compound  method  ¹²¹Sb isomer shift [mm/s]
ullmannite-type PdSbSe  r2SCAN, calibrated  -2.60